Simulation summary

r2SCAN+rVV10 predicts that Cu2TeSe2 in C2/m has a net moment of 0.00 μB/formula unit.
r²SCAN gives Y9Sb7O24 in R3m a magnetic moment of 0.00 μB per formula unit.
r2SCAN+U predicts that vanadium(III) oxybromide (VOBr) in R-3m, No. 166 (remark: the magnetic order is undecided) has a magnetic moment of 2.00 μB/formula unit.
r²SCAN gives Ca7Si16O39 in R-3 a total magnetic moment of 0.00 μB per formula unit.
r2SCAN+D4 predicts that BiOS in I4/mmm, No. 139 has a magnetic moment per formula unit of 0.00 μB.
r²SCAN predicts that RhRu₄FeTi₂B₂ in P4/mbm, No. 127 has a magnetic moment per formula unit of 0.00 μB.
r2SCAN+U predicts that CoNiY₂O₆ in P2₁/c, No. 14 has a total magnetic moment per formula unit of 3.0 μB.
r2SCAN+rVV10 gives 27R-silicon carbide a magnetic moment of 0.00 μB per formula unit.
r2SCAN+U predicts that Ni₈La₁₅SrO₃₂ in P1, No. 1 (remark: the magnetic order is undecided) has a total magnetic moment of 3.00 μB per formula unit.
r²SCAN gives CePb₂LiS₄ in P2/m, No. 10 a net moment per formula unit of 0.00 μB.
GGA-PBEsol predicts that PtCo₇Fe₂ in P3m1, No. 156 (remark: another spin order may be lower) has a net magnetic moment of 16.84 μB per formula unit.
r²SCAN gives Sc₃S₂ in R-3m, No. 166 (remark: the magnetic order is undecided) a total magnetic moment of 0.97 μB/formula unit.
r²SCAN predicts that MoVKO₆ in Pnma, No. 62 has a total magnetic moment of 0.00 μB per formula unit.
SCAN+rVV10 gives In₂Gd in P6/mmm, No. 191 (remark: another spin order may be lower) a total magnetic moment per formula unit of 7.35 μB.
r2SCANh predicts that AgCuF4 in P21/c has a net moment of 0.00 μB per formula unit.
r²SCAN gives rock salt cadmium sulfide in Fm-3m, No. 225 a magnetic moment per formula unit of 0.00 μB.
LDA predicts that FeRuTa₂ in P4/mmm, No. 123 (remark: another spin order may be lower) has a net moment of 1.29 μB per formula unit.
r²SCAN predicts that CdPd₂Dy₂ in P4/mbm, No. 127 (remark: doubtful: the cell isn't fully relaxed; other calculations of this phase find no net moment) has a net moment of 9.71 μB/formula unit.
r2SCAN+U predicts that MnScInF6 in P312 has a net magnetic moment per formula unit of 5.00 μB.
r²SCAN gives V₅Li₄O₁₂ in P-3, No. 147 (remark: another spin order may be lower) a net moment of 5.00 μB/formula unit.
r2SCAN+rVV10 predicts that NpTlK₂S₄ in P2/m, No. 10 has a net moment of 0.00 μB/formula unit.
LDA+U predicts that Mn₂Cd₂SSe₃ in P1, No. 1 has a total magnetic moment of 0.00 μB/formula unit.
vdW-DF-C09 predicts that IrCr₃N in Pm-3m, No. 221 has a magnetic moment per formula unit of 0.00 μB.
r²SCAN predicts that indium antimonate (InSbO₄) in I4₁md, No. 109 has a total spin moment of 0.00 μB/formula unit.
r2SCAN+rVV10 predicts that ZnLi₂SiSe₄ in Pc, No. 7 has a magnetic moment of 0.00 μB/formula unit.
LDA gives CoPt₂Fe in Pmmm, No. 47 (remark: another spin order may be lower) a total spin moment of 5.61 μB/formula unit.
B3LYP gives L12-ordered IrMn₃ a net magnetic moment of 4.1 μB/formula unit.
r²SCAN gives Pt₃CoFe₂ in Cmmm, No. 65 a net magnetic moment of 9.47 μB/formula unit.
r2SCAN+rVV10 gives Suzuki phase MnNa₆Cl₈ (remark: other calculations of this phase find no net moment) a net moment per formula unit of 5.00 μB.
GGA-PBEsol gives NiMg₂SrF₈ in P2/m, No. 10 (remark: another spin order may be lower) a magnetic moment per formula unit of 2.00 μB.
r²SCAN gives SnTi₄CaGe₂O₁₂ in Pmmn, No. 59 a net moment per formula unit of 0.00 μB.
rev-vdW-DF2 predicts that VPtSe4 in C2/m (remark: another spin order may be lower) has a magnetic moment per formula unit of 1.21 μB.